* RuSrN₃ in P2/m, #10: r²SCAN convex hull distance ΔE_hull 60 meV atom⁻¹, cohesive energy E_c 4.83 eV per atom, density of states at the Fermi level 0.34 per eV per atom, bare Sommerfeld coefficient 3.95 mJ/(mol K²), mass per unit volume 5.24 g/cc
* Rh2Pd2SbAs in P4mm: r²SCAN convex hull distance ΔE_hull 23 meV atom⁻¹, cohesive energy E_c 4.55 eV per atom, density of states at the Fermi level 0.14 per eV per atom, bare Sommerfeld coefficient 1.98 mJ/(mol K²), mass per unit volume 10.27 g/cc, energy of formation including the spin-orbit interaction -0.463 eV per atom
* Al₂ZnRh₄Fe in P4/mmm, #123: r²SCAN convex hull distance ΔE_hull 13 meV atom⁻¹, cohesive energy E_c 5.19 eV per atom, density of states at the Fermi level 0.16 per eV per atom, bare Sommerfeld coefficient 2.96 mJ/(mol K²), mass per unit volume 9.20 g/cc
* IrRh₅W₂ in Amm2, #38: r²SCAN convex hull distance ΔE_hull 0.0 meV atom⁻¹, cohesive energy E_c 6.58 eV per atom, density of states at the Fermi level 0.73 per eV per atom, bare Sommerfeld coefficient 13.84 mJ/(mol K²), mass per unit volume 15.81 g/cc, energy of formation including the spin-orbit interaction -0.295 eV per atom
* Rh₅HfSi in P4/mmm, #123: r²SCAN convex hull distance ΔE_hull 63 meV atom⁻¹, cohesive energy E_c 6.16 eV per atom, density of states at the Fermi level 0.64 per eV per atom, bare Sommerfeld coefficient 10.57 mJ/(mol K²), mass per unit volume 11.54 g/cc, energy of formation including the spin-orbit interaction -0.702 eV per atom
* Zn₉Ni₂Ca₃ in Immm, #71: r²SCAN convex hull distance ΔE_hull 50 meV atom⁻¹, cohesive energy E_c 2.31 eV per atom, density of states at the Fermi level 0.44 per eV per atom, bare Sommerfeld coefficient 14.7 mJ/(mol K²), mass per unit volume 5.67 g/cc
* Ga₂Co₂La₂N in C2/m, #12: r²SCAN convex hull distance ΔE_hull 138 meV atom⁻¹, cohesive energy E_c 4.62 eV per atom, density of states at the Fermi level 0.34 per eV per atom, bare Sommerfeld coefficient 5.60 mJ/(mol K²), mass per unit volume 7.04 g/cc
* Zn₅Gd₄Ge₆ in Cmc2₁, #36: r²SCAN convex hull distance ΔE_hull 0.0 meV atom⁻¹, cohesive energy E_c 3.73 eV per atom, density of states at the Fermi level 0.08 per eV per atom, bare Sommerfeld coefficient 2.9 mJ/(mol K²), mass per unit volume 7.62 g/cc
* In₃Pt₂MgSr₂ in Cm, #8: r²SCAN convex hull distance ΔE_hull 7 meV atom⁻¹, cohesive energy E_c 3.77 eV per atom, density of states at the Fermi level 0.40 per eV per atom, bare Sommerfeld coefficient 7.52 mJ/(mol K²), mass per unit volume 7.90 g/cc, energy of formation including the spin-orbit interaction -0.768 eV per atom
* V6AuAl5 in Immm: r²SCAN convex hull distance ΔE_hull 0.0 meV atom⁻¹, cohesive energy E_c 4.48 eV per atom, density of states at the Fermi level 0.26 per eV per atom, bare Sommerfeld coefficient 7.3 mJ/(mol K²), mass per unit volume 5.98 g/cc, energy of formation including the spin-orbit interaction -0.374 eV per atom
* RhTiHf in I4mm, #107: r²SCAN convex hull distance ΔE_hull 28 meV atom⁻¹, cohesive energy E_c 6.12 eV per atom, density of states at the Fermi level 0.58 per eV per atom, bare Sommerfeld coefficient 4.08 mJ/(mol K²), mass per unit volume 10.78 g/cc, energy of formation including the spin-orbit interaction -0.630 eV per atom
* ZnTh₂ in I4/mcm, #140: r²SCAN convex hull distance ΔE_hull 0.0 meV atom⁻¹, cohesive energy E_c 4.62 eV per atom, density of states at the Fermi level 0.91 per eV per atom, bare Sommerfeld coefficient 6.48 mJ/(mol K²), mass per unit volume 10.9 g/cc, energy of formation including the spin-orbit interaction -0.176 eV per atom
* ZnPd₂Y₅ in I4/mcm, #140: r²SCAN convex hull distance ΔE_hull 32 meV atom⁻¹, cohesive energy E_c 4.32 eV per atom, density of states at the Fermi level 1.02 per eV per atom, bare Sommerfeld coefficient 19.12 mJ/(mol K²), mass per unit volume 5.97 g/cc
* In₃ZnAg in P2₁/m, #11: r²SCAN convex hull distance ΔE_hull 104 meV atom⁻¹, cohesive energy E_c 2.25 eV per atom, density of states at the Fermi level 0.32 per eV per atom, bare Sommerfeld coefficient 3.70 mJ/(mol K²), mass per unit volume 7.58 g/cc
* CoY₂Ge₆ in Amm2, #38: r²SCAN convex hull distance ΔE_hull 50 meV atom⁻¹, cohesive energy E_c 4.50 eV per atom, density of states at the Fermi level 0.43 per eV per atom, bare Sommerfeld coefficient 9.00 mJ/(mol K²), mass per unit volume 6.48 g/cc
* trizinc diantimonide (Zn3Sb2) in C2/m, #12: r2SCAN+rVV10 convex hull distance ΔE_hull 23 meV atom⁻¹, cohesive energy E_c 2.15 eV per atom, density of states at the Fermi level 0.011 per eV per atom, bare Sommerfeld coefficient 0.15 mJ/(mol K²), mass per unit volume 5.91 g/cc, energy of formation including the spin-orbit interaction -0.020 eV per atom; vs observed: Zn3Sb2 (orthorhombic): density = 6.33 g/cm³; Zn3Sb2 (phase not stated): formation enthalpy = -30.5 kJ/mol (298 K)
* Pt₄Rh₂Mo in C2/m, #12: r²SCAN convex hull distance ΔE_hull 25 meV atom⁻¹, cohesive energy E_c 5.82 eV per atom, density of states at the Fermi level 0.83 per eV per atom, bare Sommerfeld coefficient 13.72 mJ/(mol K²), mass per unit volume 17.35 g/cc, energy of formation including the spin-orbit interaction -0.209 eV per atom
* Am₂Mn₂BaO₇ in I4/mmm, #139: r2SCAN+U convex hull distance ΔE_hull 59 meV atom⁻¹, density of states at the Fermi level 0.23 per eV per atom, bare Sommerfeld coefficient 6.4 mJ/(mol K²), mass per unit volume 9.05 g/cc, energy of formation including the spin-orbit interaction -2.777 eV per atom
* InRhNiTi in I4̄m2, #119: r²SCAN convex hull distance ΔE_hull 70 meV atom⁻¹, cohesive energy E_c 4.82 eV per atom, density of states at the Fermi level 0.33 per eV per atom, bare Sommerfeld coefficient 3.16 mJ/(mol K²), mass per unit volume 9.10 g/cc
* ScTiIr2 in P4/mmm: r²SCAN convex hull distance ΔE_hull 13 meV atom⁻¹, cohesive energy E_c 6.77 eV per atom, density of states at the Fermi level 0.49 per eV per atom, bare Sommerfeld coefficient 4.60 mJ/(mol K²), mass per unit volume 12.54 g/cc, energy of formation including the spin-orbit interaction -1.016 eV per atom
* Co₄Ti₅Zr in P4/mmm, #123: r²SCAN convex hull distance ΔE_hull 28 meV atom⁻¹, cohesive energy E_c 5.10 eV per atom, density of states at the Fermi level 0.69 per eV per atom, bare Sommerfeld coefficient 16.3 mJ/(mol K²), mass per unit volume 6.43 g/cc
* InZnRh in Cmcm, #63: r²SCAN convex hull distance ΔE_hull 39 meV atom⁻¹, cohesive energy E_c 3.51 eV per atom, density of states at the Fermi level 0.45 per eV per atom, bare Sommerfeld coefficient 3.15 mJ/(mol K²), mass per unit volume 9.42 g/cc
* OsHfAs in P6̄2m, #189: r²SCAN convex hull distance ΔE_hull 147 meV atom⁻¹, cohesive energy E_c 6.40 eV per atom, density of states at the Fermi level 0.62 per eV per atom, bare Sommerfeld coefficient 4.38 mJ/(mol K²), mass per unit volume 15.11 g/cc, energy of formation including the spin-orbit interaction -0.609 eV per atom
* LaCa₄ in R3̄m, #166: r²SCAN convex hull distance ΔE_hull 20 meV atom⁻¹, cohesive energy E_c 2.43 eV per atom, density of states at the Fermi level 0.82 per eV per atom, bare Sommerfeld coefficient 9.65 mJ/(mol K²), mass per unit volume 2.35 g/cc